- rhombohedral BaTiO3 [R3m]: PBEsol magnetization M 0.00 μB/atom
- Nb2Be3 [Fdd2]: r2SCAN magnetization M 0.00 μB/atom
- Al(OH)2F·2H2O [Pnnm]: r²SCAN+rVV10 magnetization M 0.00 μB/atom
- OsCs2ONI5 [I4mm]: r²SCAN+rVV10 magnetization M 0.00 μB/atom
- Na3PaSe4 [I-43m]: r²SCAN+rVV10 magnetization M 0.00 μB/atom
- V2Cs3Br7 [Cmmm]: r2SCAN magnetization M 0.00 μB/atom
- PtCaO3 [Cmcm]: r2SCAN magnetization M 0.00 μB/atom
- Y2BiO3Br3 [P21/m]: r²SCAN+rVV10 magnetization M 0.00 μB/atom
- PtNiFe2 [P4/mmm]: PBE magnetization M 1.65 μB/atom
- rubidium hexaiodopalladate (Rb2PdI6) [Fm-3m]: r²SCAN+rVV10 magnetization M 0.00 μB/atom
- YAgTe2 [P-421m]: HSE06 magnetization M 0.00 μB/atom
- KTlO2 [R-3m]: r2SCAN magnetization M 0.00 μB/atom
- ZnMo4B4 [P-4m2]: r2SCAN magnetization M 0.00 μB/atom
- (Br2)(NH3)2 [R-3m]: rev-vdW-DF2 magnetization M 0.00 μB/atom
- In3AsSe3 [Pmm2]: r²SCANh magnetization M 0.00 μB/atom
- U2Sr2O7 [Pm]: r²SCAN+U magnetization M 0.00 μB/atom
- Be7P2Se4 [P-4m2]: r2SCAN magnetization M 0.00 μB/atom
- Th2Mg2Ba5O11 [I4/mmm]: r2SCAN magnetization M 0.00 μB/atom
- BiTaOF6 [Pnma]: r2SCAN magnetization M 0.00 μB/atom
- Rb2MnCl6 [P-3m1]: PBE magnetization M 0.00 μB/atom
- MgYKCl6 [P312]: r2SCAN magnetization M 0.00 μB/atom
- LiSbSiO4 [P1]: r²SCAN+U magnetization M 0.00 μB/atom
- MoReO4Cl2 [P21/m]: r²SCAN+rVV10 magnetization M 0.00 μB/atom
- AuAg3S2 [I4132]: r2SCAN magnetization M 0.00 μB/atom
- MoNiLi3O5 [P-1]: r2SCAN (remark: the magnetic order is undecided) magnetization M 0.20 μB/atom
- Rh3H8 [Pm-3m]: PBEsol magnetization M 0.00 μB/atom
- AgLi3Ge [R3m]: r²SCAN+rVV10 magnetization M 0.00 μB/atom
- NbSrS2 [C2/c]: r2SCAN magnetization M 0.00 μB/atom
- PtNi2Co2Si3 [Pm]: revPBE magnetization M 0.16 μB/atom
- PtIrOs4Ta2 [I4/mmm]: PBE magnetization M 0.00 μB/atom
- Zn3Mg2Se5 [R3m]: PBE magnetization M 0.00 μB/atom
- W5Ta2C2 [I4/mmm]: r2SCAN magnetization M 0.00 μB/atom